Simulation summary

* Ag$_2$MnSnTe$_4$ [Pmn2$_1$]: r2SCAN+rVV10 number of 5p electrons per tin atom in filled states 2.2, number of 5s electrons per tellurium atom in filled states 1.8, DOS-weighted average of E − E$_{VBM}$ over occupied Te 5s states -11.35 eV, number of 5p electrons per tellurium atom in filled states 4.6, DOS-weighted average of E − E$_{VBM}$ over occupied Te 5p states -2.70 eV
* C$_{10}$H$_8$ClCuN$_2$S [P$\bar{1}$]: r2SCAN+rVV10 number of 2p electrons per carbon atom in filled states 2.5, DOS-weighted average of E − E$_{VBM}$ over occupied C 2p states -6.29 eV, number of 3p electrons per sulfur atom in filled states 4.4, DOS-weighted average of E − E$_{VBM}$ over occupied S 3p states -3.15 eV, number of 3p electrons per chlorine atom in filled states 5.7, DOS-weighted average of E − E$_{VBM}$ over occupied Cl 3p states -3.26 eV
* Ti$_3$CP [Cmcm]: r2SCAN number of 3d electrons per titanium atom in filled states 2.9, normalized first moment of the occupied Ti 3d projected density of states about E$_F$ -2.20 eV, number of 2p electrons per carbon atom in filled states 3.4, normalized first moment of the occupied C 2p projected density of states about E$_F$ -3.41 eV, number of 3p electrons per phosphorus atom in filled states 3.9, normalized first moment of the occupied P 3p projected density of states about E$_F$ -4.15 eV
* Sr(ClO$_2$)$_2$ (strontium chlorite) [Ccce]: r2SCAN+rVV10 number of 3p electrons per chlorine atom in filled states 3.5, DOS-weighted average of E − E$_{VBM}$ over occupied Cl 3p states -5.76 eV, number of 2p electrons per oxygen atom in filled states 4.7, DOS-weighted average of E − E$_{VBM}$ over occupied O 2p states -3.80 eV